DFT (PBEsol) run on MgZnSe2 (space group R3m), at 3 GPa finished: lowest zone-center optical phonon frequency (negative if imaginary) = 46.84 cm^-1
DFT (PBEsol) run on A15 trimolybdenum silicide finished: lowest zone-center optical phonon frequency (negative if imaginary) = 146.3 cm^-1, e-ph coupling constant = 0.408, conduction-electron mean free path at room temperature = 7.636 nm
DFT-LDA run on zinc-blende Si₀.₅Ge₀.₅, -0.8% biaxial strain in the (001) plane finished: lowest zone-center optical phonon frequency (negative if imaginary) = 421.2 cm^-1
DFT (PBEsol) run on ScInSe₂Te, 2D sheet finished: lowest zone-center optical phonon frequency (negative if imaginary) = 15.48 cm^-1
r2SCAN meta-GGA run on Ni₃Hf₂S₂ (space group R3̄m) finished: lowest zone-center optical phonon frequency (negative if imaginary) = -58.08 cm^-1
r2SCAN meta-GGA run on D022 VAl3 (space group I4/mmm), -2.4% uniaxial strain along [110], other dimensions held finished: lowest zone-center optical phonon frequency (negative if imaginary) = 234.6 cm^-1
PET-OMat-S (machine-learned potential) run on ThCr2Si2-type BaPd2As2 (space group I4/mmm) finished: lowest zone-center optical phonon frequency (negative if imaginary) = -43.88 cm^-1
DFT (PBEsol) run on AlBNAs (space group R3m), +1.6% biaxial strain in the (10-10) plane finished: lowest zone-center optical phonon frequency (negative if imaginary) = 153.8 cm^-1